Sc2Au3In5 [Cmc21, orthorhombic] by DFT (r2SCAN) => Sc 3d projected DOS at the Fermi level (states/eV per Sc atom) 0.74, Au 5d projected DOS at the Fermi level (states/eV per Au atom) 0.050, In 5s projected DOS at the Fermi level (states/eV per In atom) 0.037, In 5p projected DOS at the Fermi level (states/eV per In atom) 0.21
Mn2SiB2 [Cmmm, orthorhombic] by DFT (r2SCAN) => volume per atom 9.1 A^3/atom
C16H20ClNO2 [P-1, triclinic] by r2SCAN+rVV10 shifted to the HSE06 gap => direct optical absorption onset E_onset at 1 μm⁻¹ 4.58 eV, calculated absorption onset energy minus bandgap 0.02 eV, direct optical absorption onset E_onset at 10 μm⁻¹ 4.58 eV, optical absorption coefficient for vertical transitions at a wavelength of 589 nm 0.00 per μm, ideal PCE at 0.5 μm absorber thickness (direct transitions only) 0.0 %
RbPuSiS4 [P-1, triclinic] by r2SCAN+rVV10 => Si–S nearest-neighbor distance 2.10 Å, Pu–S nearest-neighbor distance 2.82 Å, Rb–S nearest-neighbor distance 3.30 Å
Li8TaO6 [P-1, triclinic] by DFT (r2SCAN) => CBM effective mass 5.60 m_e
TaSi2/Si(110) Schottky junction, with interfacial Ge by r2SCAN with HSE06 band edges (remark: this method failed its lab check) => n-type SBH 0.48 eV, p-type SBH 0.64 eV
Rb3Sb2OCl10 [I4/mmm, tetragonal] by r2SCAN+rVV10 => Vzz at the Sb nucleus -4.67 ×10²¹ V/m², antimony electric field gradient (EFG) asymmetry parameter 0.00, Sb quadrupolar coupling constant CQ (absolute value) 61.3 MHz, highest NQR transition frequency for Sb 18.4 MHz, Vzz at the O nucleus 18.3 ×10²¹ V/m², oxygen electric field gradient (EFG) asymmetry parameter 0.00
Zn4AlGaO7 [P63/mmc, hexagonal] by BLYP => calculated Eg^dir 1.454 eV
GaAl6P2As5 [Imm2, orthorhombic] by DFT (r2SCAN) => length of lattice vector a 3.973 Å, cell parameter along the b axis 3.973 Å, c 39.31 Å
MgI2 [R-3m, rhombohedral] by r2SCAN+rVV10 => Vzz at the Mg nucleus 0.00 ×10²¹ V/m², Vzz at the I nucleus -4.48 ×10²¹ V/m², iodine electric field gradient (EFG) asymmetry parameter 0.00, I quadrupolar coupling constant CQ (absolute value) 74.5 MHz, highest NQR transition frequency for I 22.4 MHz
a-Si-Ca-O (cation ratio Si:Ca = 80:20) by r2SCAN+rVV10 (remark: a learned potential made the glass) => harmonic phonon specific heat at 100 K 0.277 J g⁻¹ K⁻¹, harmonic phonon specific heat at 150 K 0.426 J g⁻¹ K⁻¹, harmonic phonon specific heat at 200 K 0.548 J g⁻¹ K⁻¹, harmonic phonon specific heat at 250 K 0.649 J g⁻¹ K⁻¹, harmonic phonon specific heat at room temperature 0.732 J g⁻¹ K⁻¹, harmonic phonon specific heat at 400 K 0.858 J g⁻¹ K⁻¹
chalcopyrite CuGaS2 [I-42d, tetragonal], positive charge carriers (holes) by HSE06+SOC => Seebeck coefficient at 600 K and a carrier concentration of 1e+18 cm⁻³ 666 μV K⁻¹, Seebeck coefficient at 600 K and a carrier concentration of 1e+19 cm⁻³ 469 μV K⁻¹, Seebeck coefficient at 600 K and a carrier concentration of 1e+20 cm⁻³ 282 μV K⁻¹, Seebeck coefficient at 600 K and a carrier concentration of 1e+21 cm⁻³ 127 μV K⁻¹
LaScNi17 [R3m, rhombohedral] by DFT (r2SCAN) => calculated energy band gap 0.00 eV
CaVScO4 [P21/c], random alloy by hybrid DFT (HSE06) => calculated energy band gap 2.86 eV
Fm-3m Rh(111) on top of I41/amd WB(001) by r2SCAN+rVV10 => interfacial work of separation 5.47 J m-2, shortest distance across the interface 2.14 Å, contact potential difference V_CPD 0.64 eV
Li2NpSnSe4 [P2/m, monoclinic] by DFT (r2SCAN) => formation energy -1.25 eV per atom
Cmcm ScSi(010) on top of Fm-3m Cu(111) by r2SCAN+rVV10 => interfacial work of separation 2.40 J m-2, shortest distance across the interface 2.38 Å, contact potential difference V_CPD -2.26 eV
CrMnIr2 [P4/mmm] by DFT (r2SCAN) => Vzz at the Cr nucleus -1.14 ×10²¹ V/m², chromium electric field gradient (EFG) asymmetry parameter 0.00, Cr quadrupolar coupling constant CQ (absolute value) 4.12 MHz, highest NQR transition frequency for Cr 2.06 MHz, manganese electric field gradient (EFG) asymmetry parameter 0.00
SrMgO2 [Pnma, orthorhombic] by DFT (r2SCAN) => B/G 1.42, speed of longitudinal sound waves 5.45 km/s, transverse elastic wave velocity vt 3.28 km/s, average sound velocity 3.63 km/s, Debye temp. 450 K, theoretical minimum κL 1.2 W/m-K
Ag6SeSF2 [P1, triclinic], positive charge carriers (holes) by HSE06+SOC => Seebeck coefficient at room temperature and a carrier concentration of 1e+18 cm⁻³ 558 μV K⁻¹, Seebeck coefficient at room temperature and a carrier concentration of 1e+19 cm⁻³ 361 μV K⁻¹, Seebeck coefficient at room temperature and a carrier concentration of 1e+20 cm⁻³ 176 μV K⁻¹, Seebeck coefficient at room temperature and a carrier concentration of 1e+21 cm⁻³ 35 μV K⁻¹
C6H8N4O4 [Cc] by r2SCAN+rVV10 shifted to the HSE06 gap => long-wavelength index of refraction 1.74, clamped-ion dielectric permittivity ε(∞) 3.04, optical constant n at 589 nm 1.78, long-wavelength birefringence 0.270, double refraction for 589 nm light 0.292, V-number 28
Cs2Mn(SeO4)2·6H2O [P21/c] by r2SCAN+U => C46 0.0 GPa
InSb2Te4 [Cmcm] by r2SCAN+rVV10 => theoretical density 6.44 g cm⁻³
PbSiGe2 [C2/m, monoclinic] by DFT (LDA) => bulk modulus 62 GPa